First-principles data

1. SrGaSiH (P3m1, #156), temperature: 300: self-consistent phonons (a learned potential corrected by r²SCAN, on DFT's structure as the potential relaxed it when warm) vibrational entropy at room temperature from SCPH with an r2SCAN-corrected machine-learning potential 101.2 J/(mol K), temperature above which the structure is dynamically stable by SCPH with a machine-learning potential corrected to r2SCAN 0.0 K
2. BaGaSiH (P3m1, #156), temperature: 300: self-consistent phonons (a learned potential corrected by r²SCAN, on DFT's structure as the potential relaxed it when warm) vibrational entropy at room temperature from SCPH with an r2SCAN-corrected machine-learning potential 108.0 J/(mol K), temperature above which the structure is dynamically stable by SCPH with a machine-learning potential corrected to r2SCAN 0.0 K
3. TlAlF6 (P4122), temperature: 300: self-consistent phonons (a learned potential corrected by r²SCAN, on DFT's structure as the potential relaxed it when warm) vibrational entropy at room temperature from SCPH with an r2SCAN-corrected machine-learning potential 193.6 J/(mol K), lattice anharmonicity σ at room temperature (SCPH with an r²SCAN-corrected force field, zero-point effects omitted) 0.28
4. Ca$_{2}$OF$_{2}$ (P-3m1, #164), temperature: 300: self-consistent phonons (a learned potential corrected by r²SCAN, on DFT's structure as the potential relaxed it when warm) vibrational entropy at room temperature from SCPH with an r2SCAN-corrected machine-learning potential 111.0 J/(mol K), temperature above which the structure is dynamically stable by SCPH with a machine-learning potential corrected to r2SCAN 0.0 K
5. cubic MgZrF$_{6}$, temperature: 300: self-consistent phonons (a learned potential corrected by r²SCAN, on DFT's structure as the potential relaxed it when warm) vibrational entropy at room temperature from SCPH with an r2SCAN-corrected machine-learning potential 196.8 J/(mol K)
6. Sr$_{2}$LaP$_{2}$H (P-3m1, #164), temperature: 300: self-consistent phonons (a learned potential corrected by r²SCAN, on DFT's structure as the potential relaxed it when warm) vibrational entropy at room temperature from SCPH with an r2SCAN-corrected machine-learning potential 191.4 J/(mol K), temperature above which the structure is dynamically stable by SCPH with a machine-learning potential corrected to r2SCAN 0.0 K
7. ordoñezite (ZnSb$_{2}$O$_{6}$), temperature: 300: self-consistent phonons (a learned potential corrected by r²SCAN, on DFT's structure as the potential relaxed it when warm) vibrational entropy at room temperature from SCPH with an r2SCAN-corrected machine-learning potential 156.6 J/(mol K), temperature above which the structure is dynamically stable by SCPH with a machine-learning potential corrected to r2SCAN 0.0 K, lattice anharmonicity σ at room temperature (SCPH with an r²SCAN-corrected force field, zero-point effects omitted) 0.17
8. BaSi2S5 (Fd-3m), temperature: 300: self-consistent phonons (a learned potential corrected by r²SCAN, on DFT's structure as the potential relaxed it when warm) vibrational entropy at room temperature from SCPH with an r2SCAN-corrected machine-learning potential 230.4 J/(mol K), lattice anharmonicity σ at room temperature (SCPH with an r²SCAN-corrected force field, zero-point effects omitted) 0.22
9. Be$_{4}$WO$_{7}$ (F-43m, #216), temperature: 300: self-consistent phonons (a learned potential corrected by r²SCAN, on DFT's structure as the potential relaxed it when warm) vibrational entropy at room temperature from SCPH with an r2SCAN-corrected machine-learning potential 124 J/(mol K), temperature above which the structure is dynamically stable by SCPH with a machine-learning potential corrected to r2SCAN 0.0 K
10. Cs$_{4}$Li$_{3}$F$_{7}$ (P321, #150), temperature: 300: self-consistent phonons (a learned potential corrected by r²SCAN, on DFT's structure as the potential relaxed it when warm) vibrational entropy at room temperature from SCPH with an r2SCAN-corrected machine-learning potential 479 J/(mol K), temperature above which the structure is dynamically stable by SCPH with a machine-learning potential corrected to r2SCAN 0.0 K, lattice anharmonicity σ at room temperature (SCPH with an r²SCAN-corrected force field, zero-point effects omitted) 0.35
11. LiMg6Zn2ScO10 (C2/m), temperature: 300: self-consistent phonons (a learned potential corrected by r²SCAN, on DFT's structure as the potential relaxed it when warm) vibrational entropy at room temperature from SCPH with an r2SCAN-corrected machine-learning potential 314 J/(mol K), temperature above which the structure is dynamically stable by SCPH with a machine-learning potential corrected to r2SCAN 0.0 K, lattice anharmonicity σ at room temperature (SCPH with an r²SCAN-corrected force field, zero-point effects omitted) 0.20
12. BaCuScS$_{3}$ (Cmcm, #63), temperature: 300: self-consistent phonons (a learned potential corrected by r²SCAN, on DFT's structure as the potential relaxed it when warm) vibrational entropy at room temperature from SCPH with an r2SCAN-corrected machine-learning potential 190.8 J/(mol K), temperature above which the structure is dynamically stable by SCPH with a machine-learning potential corrected to r2SCAN 0.0 K, lattice anharmonicity σ at room temperature (SCPH with an r²SCAN-corrected force field, zero-point effects omitted) 0.26